According to r2SCAN, HgLi2SiSe4 in I-4 has a cell volume V of 390.6 Å³ and a number of atoms in the cell of 16.

According to r2SCAN, CoMoCr2 in Fm-3m (remark: doubtful) has a cell volume V (Z = 4) of 201.4 Å³.

At the r2SCAN level, SnZnLi2S4 in P-42c shows a cell volume V (16 atoms) of 338.7 Å³ and a volume per atom of 21.17 Å³.

At the MACE-MPA-0 (machine-learned potential) level, Hf2CO in R-3m shows a cell volume V (hexagonal axes) of 146.3 Å³ and a number of atoms in the cell of 12.

At the LDA level, GaIn3Sb4 in P-43m shows a cell volume V of 255.8 Å³ and a number of formula units Z of 1.

According to PBEsol, Zn6ZrHf in I4mm has a cell volume V of 252.5 Å³, a number of formula units Z of 2 and a volume per atom of 15.78 Å³.

At the r2SCAN level, CaZnBeN2 in Fmmm shows a cell volume V (40 atoms) of 493.2 Å³.

At the PET-OMAD-S (machine-learned potential) level, Zn5Pb3S6Te2 in P3m1 shows a cell volume V (16 atoms) of 418.4 Å³.

At the r2SCAN+U level, Co3O2F4 in P-1 shows a cell volume V of 194.9 Å³ and a number of formula units Z of 2.

At the r2SCAN level, Pt3Co in R-3m shows a cell volume V (hexagonal axes, Z = 3) of 173.2 Å³.

According to PBEsol, PtCs2C2 in P-3m1 has a cell volume V (5 atoms) of 141.1 Å³.

At the r2SCAN level, Ta2Rh3 in Fdd2 shows a cell volume V of 616.4 Å³, a number of atoms in the cell of 40 and a volume per atom of 15.41 Å³.

According to r2SCAN+D4, (C2H6O)(Cl2) in P2/c has a cell volume V (Z = 2) of 263.6 Å³ and a volume per atom of 11.98 Å³.

According to PBE, Al6As5P in P31m has a cell volume V (12 atoms) of 277.3 Å³.

At the SevenNet-l3i5 (machine-learned potential) level, AuLiCl2 in Amm2 (remark: doubtful: it relaxed to a cell whose proportions differ from the given one's by over 8%) shows a cell volume V of 196.4 Å³, a number of formula units Z of 2 and a volume per atom of 24.55 Å³.

According to r2SCAN, potassium ruthenate in Pnma has a cell volume V (Z = 4) of 501.5 Å³ and a volume per atom of 17.91 Å³.

At the MACE-MPA-0 (machine-learned potential) level, magnesium metaphosphate in P-31m shows a cell volume V of 79.71 Å³ and a number of formula units Z of 1.

At the HSE06 level, Sc2Pt2BiSb in P-4m2 shows a cell volume V (Z = 1) of 131.2 Å³.

According to r2SCAN, PbAs2O6 in P-31m has a cell volume V of 114.4 Å³, a number of atoms in the cell of 9 and a volume per atom of 12.71 Å³.

According to PBEsol, WSi3O8 in C2 has a cell volume V (Z = 2) of 393.6 Å³ and a volume per atom of 16.40 Å³.

According to PET-OMat-S (machine-learned potential), TaW4Ir5 in P4/mmm has a cell volume V of 153.6 Å³ and a number of formula units Z of 1.

At the r2SCAN+D4 level, MgBa2S2Br2 in I4/mmm shows a cell volume V of 406.8 Å³ and a number of formula units Z of 2.

According to PET-OMat-S+D3(BJ) (machine-learned potential), P4Se3S3 in P21 (remark: doubtful: it relaxed to a cell whose proportions differ from the given one's by over 8%) has a cell volume V of 457.5 Å³, a number of atoms in the cell of 20 and a volume per atom of 22.88 Å³.

According to SevenNet-0 (machine-learned potential), SnSi3O8 in P3 has a cell volume V of 216.4 Å³, a number of formula units Z of 1 and a volume per atom of 18.03 Å³.

According to r2SCAN+rVV10, Fr3ICl2 in P-3m1 has a cell volume V (Z = 1) of 292.1 Å³.

At the r2SCAN level, potassium permanganate in R-3m shows a cell volume V (hexagonal axes) of 644.0 Å³, a number of formula units Z of 6 and a volume per atom of 17.89 Å³.

According to AM05, YGaV2O8 in I-4 has a cell volume V of 258.8 Å³ and a number of atoms in the cell of 24.

At the Stillinger-Weber (force field) level, Hg4SSeTe2 in Pm shows a cell volume V of 239.4 Å³ and a number of formula units Z of 1.

At the r2SCAN level, Al3Pt2V in P-3m1 shows a cell volume V of 367.9 Å³ and a number of atoms in the cell of 24.

According to r2SCAN, at 300 K with vibrations, gray tin (tin) has a cell volume V (8 atoms) of 285.0 Å³.

According to r2SCAN, ZnCaO2 in Pnma has a cell volume V (16 atoms) of 190.1 Å³.

According to rev-vdW-DF2, GeZnSSe in P-6m2 has a cell volume V (8 atoms) of 215.5 Å³.